Simulation summary

potassium sodium arsenide (K₂NaAs) (P6₃/mmc, no. 194)
functional: PBEsol, with HSE06's band energies
μ(m*_DOS/m_0)^(3/2) for electrons: 32 cm2/V·s
μ_e ∥ c in a uniaxial crystal: 430 cm2/V·s